Simulation summary

CrIr4Ru [Amm2]
functional: GGA-PBEsol
DOS within ~0.4 eV of E_F: 0.831 states/eV per atom
formation energy referenced to the Amm2 phases of CrRu5 and CrIr5: -59.19 meV atom⁻¹